| Crystal | Symmetry | Case | Functional | Remark | Result |
|---|---|---|---|---|---|
| TiSiC2 | P63mc | - | GLLB-SC | - | harmonic average of the effective mass of holes over crystal directions 0.847 m_0 |
| NdSBr | P21/c | - | r2SCAN+rVV10 | - | size of the Br NMR quadrupolar coupling CQ 77.8 MHz; highest nuclear quadrupole resonance frequency of bromine 43.0 MHz |
| Ba3Sr3Sb4As2 | #189 | - | r2SCAN+rVV10 | - | As 4s PDOS per atom integrated over occupied states 1.8; VBM-referenced center of mass of the occupied As 4s partial DOS -9.96 eV; As 4p PDOS per atom integrated over occupied states 4.5; VBM-referenced center of mass of the occupied As 4p partial DOS -1.88 eV |
| LaPd5 | P6/mmm | - | r2SCAN meta-GGA | - | ρλ along the worst axis 15.3 ×10⁻¹⁶ Ω m² |
| Cu(111) (Fm-3m)/MgO(100) (Fm-3m) | - | - | r2SCAN+rVV10 | - | shortest nearest-neighbour distance across the interface 2.41 Å; interface dipole Δ 1.81 eV |
| Rb2KZrOF5 | I4mm | - | optPBE-vdW | - | computed minimum vertical band gap 4.661 eV |
| Ti4Co4Ge7 | #139 | - | r2SCAN meta-GGA | - | Ge 4p PDOS per atom integrated over occupied states 3.0; occupied Ge 4p band center relative to the Fermi level -4.04 eV |
| Li2SrRuSi | P4/nmm | - | r2SCAN meta-GGA | - | ρ 3.38 g/cm^3; energy of cohesion 3.54 eV atom⁻¹; DOS at EF 0.538 per eV per atom |
| Sr3Si2B6O16 | #2 | - | HSE06 hybrid DFT | - | computed VBM–CBM gap 7.7 eV |
| LiNb3O8 | #15 | - | r2SCAN meta-GGA | - | ⟨q_Bader⟩(Li) 0.92 e; ⟨q_Bader⟩(Nb) 2.88 e; ⟨q_Bader⟩(O) -1.19 e |
| K2NiF4-type Ba2RuO4 (110) surface | - | terminated by half a plane of O over Ba2RuO2 | r2SCAN meta-GGA | - | local magnetic moment of the topmost Ru atoms 1.74 μ_B |
| Mg3RhGa2 | #71 | - | HSEsol | doubtful: it relaxed to a cell whose proportions differ from the given one's by over 8% | lowest ω_opt(Γ) (< 0 if imaginary) 73.39 cm⁻¹ |
| Nb2C(100) (Pnma)/ThN(100) (Fm-3m) | - | - | r2SCAN+rVV10 | - | work of interfacial separation 2.35 J m-2; shortest nearest-neighbour distance across the interface 2.21 Å; Φ(Nb2C) − Φ(ThN) 1.16 eV |
| Ca(NH3)(H5BN)2 | #14 | - | HSE06 hybrid DFT | - | computed VBM–CBM gap 6.0 eV |
| Ni5InAl4 | P4/mmm | - | r2SCAN meta-GGA | metallic, and in good metals electrons carry most of the heat | Pugh's ductility index (B/G) 2.33; speed of longitudinal sound waves 6.15 km/s; speed of sound (transverse waves) 3.21 km/s; mean acoustic wave velocity 3.59 km/s; Debye temperature 462 K; minimal lattice thermal conductivity (k_min) 1.3 W/(m K) |
| R-3m Bi3Se4(0001) on Pnma IrGe(011) | - | - | r2SCAN+rVV10 | - | work of interfacial separation 1.28 J m-2; shortest nearest-neighbour distance across the interface 2.42 Å; Φ(Bi3Se4) − Φ(IrGe) -0.00527 eV |
| K3TlNp2Se6 | #12 | - | r2SCAN+rVV10 | - | ΔE_hull 31 meV per atom; energy of cohesion 4.06 eV atom⁻¹; ρ 5.76 g/cm^3; SOC-corrected formation energy -1.429 eV atom⁻¹ |
| SrVO2(PO4) | P21/c | - | r2SCAN meta-GGA | - | shear modulus μ 38.5 GPa; elastic modulus (E) 100 GPa; Poisson ratio 0.30; ρ 3.86 g/cm^3; incompressibility K 79.1 GPa; universal anisotropy index (5G_V/GR + KV/KR − 6) 0.66 |
| EuZnSbF | P4/nmm | at 300 K | r2SCAN meta-GGA | - | median mean free path of heat carriers 13 nm; median velocity of the phonons responsible for heat conduction 1.6 km/s; median phonon lifetime (heat-carrying modes) 7.5 ps |
| ordered Cd0.5Zn0.5Te | #156 | - | HSE06 + SOC | - | Seebeck coefficient at zero doping and T = 900 K -516 uV/K |
| BiAlO3 | #148 | - | r2SCAN+rVV10 | - | Bi 6s PDOS per atom integrated over occupied states 1.6; VBM-referenced center of mass of the occupied Bi 6s partial DOS -8.31 eV; Bi 6p PDOS per atom integrated over occupied states 1.6; VBM-referenced center of mass of the occupied Bi 6p partial DOS -3.11 eV; Al 3p PDOS per atom integrated over occupied states 0.7; VBM-referenced center of mass of the occupied Al 3p partial DOS -3.55 eV |
| HgZn3Te4 | P-43m | - | GLLB-SC | - | computed VBM–CBM gap 1.2 eV |
| Cs2Tl3NpO6 | C2/m | - | r2SCAN meta-GGA | - | ΔE_hull 65 meV per atom; energy of cohesion 4.22 eV atom⁻¹; ρ 7.49 g/cm^3; SOC-corrected formation energy -1.801 eV atom⁻¹ |
| CaAu3 | #59 | - | r2SCAN meta-GGA | - | volume-normalized absorption cross section of a small nanosphere in water (400–700 nm) 30 μm²/μm³; volume-normalized absorption cross section of a small nanosphere in water (700–1350 nm) 5.0 μm²/μm³ |
| Sr2InTaO6 | #225 | - | r2SCAN meta-GGA | - | me* 3.20 m_0 |
| YPt2B2C (001) surface | #139 | terminated by half a plane of Pt over B | r2SCAN meta-GGA | - | E_surf 1.7 J m-2 |
| CuCdZnF6 | #163 | - | r2SCAN shifted to the HSE06 gap | - | threshold energy for direct absorption of 1 per micrometer 5.17 eV; computed blueshift of the absorption onset from the bandgap 0.78 eV; threshold energy for direct absorption of 10 per micrometer 7.35 eV; linear absorption coefficient (direct transitions, 589 nm) 0.00 per μm; ideal solar cell efficiency for a 0.5 μm thick absorber with direct absorption only 0.0 % |
| GaSb-I | - | Be_Ga-Zn_Ga | HSE06 hybrid DFT | - | net spin magnetic moment ms at defect charge -2 0 μ_B |
| TiMnRh4Zn2 | #123 | - | r2SCAN + SOC | - | magnetocrystalline anisotropy constant 0.70 MJ/m³; MAE 0.48 meV per magnetic atom |
| FeCoAlSi | #47 | - | r2SCAN meta-GGA | - | bulk modulus B0 229 GPa |
| CsLu(SeO4)2 | #147 | - | r2SCAN meta-GGA | - | ΔE_hull 0.0 meV per atom; energy of cohesion 4.42 eV atom⁻¹; ρ 4.40 g/cm^3 |
| YSc4Ga5 | #123 | - | r2SCAN meta-GGA | - | 450 nm reflectance 58 %; 550 nm reflectance 58 %; 633 nm reflectance 59 %; 650 nm reflectance 59 % |